DFT results

Formula; Symmetry; Method; Result
Fr2BiCu3F11; Cm; r²SCAN+U; "spin-spiral stabilization energy relative to the most stable collinear configuration 1.4 meV per magnetic atom; deviation from collinearity of the nearest mutually rotated spins in the spin spiral 73 degrees"
MnGeO4; P4_2/m; r2SCAN; "spin-spiral stabilization energy relative to the most stable collinear configuration 1.1 meV per magnetic atom; twist rate of the spin spiral 230 ° per nm; real-space periodicity of the spiral magnetic order 16 Å; deviation from collinearity of the nearest mutually rotated spins in the spin spiral 66 degrees"